r2SCAN predicts that PaPtCu (P63/mmc) has a ⟨q_Bader⟩(Pa) of 1.64 e, a ⟨q_Bader⟩(Pt) of -1.42 e and a ⟨q_Bader⟩(Cu) of -0.22 e. r2SCAN gives YFe₄Si₆ (I4̄2m) a ⟨q_Bader⟩(Y) of 1.70 e, a ⟨q_Bader⟩(Fe) of -0.62 e and a ⟨q_Bader⟩(Si) of 0.13 e. r2SCAN predicts that CoTi4Se8 (C2/m) has a ⟨q_Bader⟩(Co) of 0.67 e, a ⟨q_Bader⟩(Ti) of 1.67 e and a ⟨q_Bader⟩(Se) of -0.92 e. r²SCAN+U gives Ag3Cd2PuO6 (C2/m) a ⟨q_Bader⟩(Ag) of 0.53 e, a ⟨q_Bader⟩(Cd) of 1.33 e, a ⟨q_Bader⟩(Pu) of 2.60 e and a ⟨q_Bader⟩(O) of -1.14 e.